Q: What does r²SCAN give for Zn2Co4Mn2C (I4/mmm)?
A: The electric field gradient Vzz at C is -1.36 ×10²¹ V/m² and the (Vxx − Vyy)/Vzz at the C site is 0.00.

Q: What does r2SCAN+rVV10 give for Cs4PoS (P4/mmm)?
A: The conduction-band density-of-states effective mass is 0.34 m_e, the effective density of states at the conduction band edge at room temperature is 5.1e+18 cm⁻³, the CB1–CB2 separation is 0.64 eV, the effective hole mass is 3.3 m_e, the density-of-states mass md* for holes is 5.0 m_e and the effective density of states for holes at room temperature is 2.8e+20 cm⁻³.

Q: What does r²SCAN give for BaWN3 (P1)?
A: The energy above the ground-state hull is 79 meV/atom, the cohesion energy is 5.63 eV/atom, the mass density is 7.12 g/cc and the formation energy with SOC is -0.740 eV/atom.

Task: estimate the r²SCAN result for Y6O5F8 (C222).
Answer: spontaneous polarization 0.0 μC cm⁻²

Q: What does r²SCAN give for a (11-1)-oriented BeHo6S5 surface (C2/m)?
A: The work function is 2.26 eV.

Q: What does HSE give for the point defect Sn_Y in non-crystalline Y0.4O0.6 (mean across sites) (remark: this method missed its lab check; a learned potential made the glass)?
A: The -1 → 0 charge transition level above the valence band top, atoms fixed in the relaxed structure of charge state -1 is 1.00 eV and the energy separation from the vertical -1 → 0 level up to the conduction band edge is 4.16 eV.

Task: estimate the r2SCAN+rVV10 result for Re2RuZn2P3 (Pm).
Answer: calculated VBM–CBM gap 0.00 eV

Q: What does r²SCAN give for A-type Eu2O3 (P-3m1) (at 600 K)?
A: The percentage ratio of third-order to harmonic forces under classical thermal sampling is 22, the percent of heat-carrying phonon scattering due to four-phonon processes is 14 and the percent of lattice heat conduction due to interband phonon tunneling is 10.

Q: What does r²SCAN give for Cu3CaBa4O9 (Pm-3n)?
A: The electric field gradient Vzz at Ba is -7.99 ×10²¹ V/m², the (Vxx − Vyy)/Vzz at the Ba site is 0.00, the absolute value of the nuclear quadrupole coupling constant of barium is 45.6 MHz, the highest NQR transition frequency for Ba is 22.8 MHz, the electric field gradient Vzz at Ca is 0.00 ×10²¹ V/m² and the electric field gradient Vzz at Cu is 9.73 ×10²¹ V/m².

Q: What does r²SCAN give for nickel(II) telluride (NiTe) (P4/nmm)?
A: The magnetic polarization (J = μ_0M) from r2SCAN is 0.00 T.

Q: What does r2SCAN and r2SCAN+rVV10 give for Ag2BaSiTe3Se (Cm)?
A: The electronic dielectric constant is 7.87, the ionic contribution to the dielectric constant is 4.31, the refr. index is 2.81, the double refraction is 0.332, the below-gap reflectance is 0.225 and the electronic polarizability αe is 39.9 Å³ per formula unit.

Task: estimate the r2SCAN+rVV10 result for CdK4Br6 (R-3c).
Answer: first-order pressure coefficient of the electronic gap 69.0 meV/GPa, calculated dE_g/d ln V -1.26 eV, calculated V(∂Eg^dir/∂V) -1.43 eV and bulk modulus −V(∂P/∂V) 18.3 GPa

Q: What does r2SCAN+SOC give for holes in Ba2Ag2TeSF2 (P4mm)?
A: The highest power factor normalised by the relaxation time at 600 K with a Seebeck coefficient of magnitude no less than 100 microvolts per K is 15 ×10¹⁰ W/(m K² s).

Task: estimate the r²SCAN result for BiGa2Ba5 (I4/mcm).
Answer: absolute value of the nuclear quadrupole coupling constant of bismuth 134 MHz and highest NQR transition frequency for Bi 22.3 MHz

Q: What does r2SCAN+rVV10 give for the (-111) surface of C14H20CuN4O12Zn (P-1) (ending in H over H, O, H2O2, H and C2H, from the bulk band edges)?
A: The surface electron affinity is 3.42 eV.

Task: estimate the r²SCAN result for P on Ge's site next to Sb on Ge's site in diamond-cubic Ge (Fd-3m).
Answer: E(0/2+) - E_VBM 0.23 eV

Task: estimate the r²SCAN result for the inner-shell 3d electrons of Sn atoms in α-Sn3Co (reference: white tin, in space group 141).
Answer: binding energy with respect to EF 485.05 eV, core-level shift (CLS) 0.15 eV, initial-state core-level shift -0.01 eV and relaxation contribution to the binding energy shift 0.16 eV

Q: What does r2SCAN+rVV10 give for InSbSe (Cm) (absolute temperature 300 K)?
A: The lattice thermal conductivity κL in the a direction is 0.98 W m-1 K-1, the κL,b is 6.9 W m-1 K-1 and the lattice thermal conductivity κl in the c direction is 2.0 W m-1 K-1.

Task: estimate the r²SCAN result for Ag7Cr (Fm-3m).
Answer: bare intraband plasma frequency ħω_p 6.45 eV, −Re(ε)/Im(ε) at a wavelength of 633 nm 1.7, solar absorptance αs (opaque) 19 %, daylight transmission at 10 nm thickness 38 % and average imaginary part of the interband relative permittivity (800–2500 nm) 39

Q: What does HSE06+SOC give for holes in Hg3ZnS4 (P-43m)?
A: The maximum power factor divided by relaxation time at room temperature is 17 ×10¹⁰ W/(m K² s), the maximum power factor divided by relaxation time at 600 K is 46 ×10¹⁰ W/(m K² s) and the maximum power factor divided by relaxation time at 900 K is 80 ×10¹⁰ W/(m K² s).

Task: estimate the r2SCAN+rVV10 result for KAg2NbBr8 (P-1).
Answer: volume 30.4 Å³/atom

Task: estimate the GW (G₀W₀@HSE06) result for chalcopyrite SnCdSb2.
Answer: calculated VBM–CBM gap 0.16 eV

Q: What does r2SCAN with HSE06 band edges give for Al on Ge's site in Ge2ON2 (Cmc21) (remark: further charges may be stable)?
A: The FWHM at room temperature of the luminescence from electron capture by a centre of charge 0 is 0.60 eV.

Task: estimate the r²SCAN result for the Ca_Zr-Ca_Zr associate in monoclinic zirconia (P21/c) (remark: the host may rearrange around Ca_Zr–Ca_Zr(-2)).
Answer: E(4−/2−) - E_VBM 1.20 eV

Task: estimate the HSE result for a (101)-oriented andalusite-type Al2GeO5 surface (O termination above O and AlGe, from the bulk band edges).
Answer: surface ionization energy 8.86 eV

Task: estimate the r²SCAN result for Ba3Y2O5F2 (I4/mmm).
Answer: electron mass m* in the basal (ab) plane 0.52 m_e and electron effective mass along c 0.65 m_e

Q: What does r2SCAN+U+rVV10 give for NaTlFeBr5 (C2/c)?
A: The effective mass of electrons is 29.00 m_e.

Q: What does r²SCAN give for CuLa2N (Cmcm)?
A: The La 5d contribution to N(EF) in states per eV per La atom is 0.64, the La 4f contribution to N(EF) in states per eV per La atom is 0.077, the Cu 3d contribution to N(EF) in states per eV per Cu atom is 0.051 and the N 2p contribution to N(EF) in states per eV per N atom is 0.072.

Measurements on unstrained AlP (phase not stated) find a band gap of 2.5 eV (rounded value).
Task: estimate the evGW@r2SCAN result for AlP (P42/mnm) (+1.5% biaxial strain in the (100) plane).
Answer: calculated VBM–CBM gap 2.77 eV

Task: estimate the r2SCAN+rVV10 with HSE06 band edges result for the point defect Te_As in Sr3As4 (Fdd2) (16b site (0.09, 0.33, 0.48), under growth conditions most favorable to the defect).
Answer: formation energy at the VBM for charge state +1 0.47 eV, formation energy at the VBM for charge state 0 1.00 eV and formation energy at the VBM for charge state -1 1.80 eV

Task: estimate the r²SCAN result for SnRhTe (P21/c).
Answer: average vibrational frequency of the rhodium atoms 171 cm-1, average vibrational frequency of the tin atoms 135 cm-1 and average vibrational frequency of the tellurium atoms 132 cm-1

Q: What does r²SCAN give for CaYAlO4 (I4mm)?
A: The energy above the ground-state hull is 16 meV/atom, the cohesion energy is 6.52 eV/atom and the mass density is 4.67 g/cc.